At the GFN1-xTB (tight binding) level, In5GaN6 (Cm) shows a unit cell volume of 396.7 Å³ and a number of atoms in the cell of 24.
According to r2SCAN+U, KNiO2 (Pna21) has a conventional cell volume of 241.6 Å³ and a number of atoms in the cell of 16.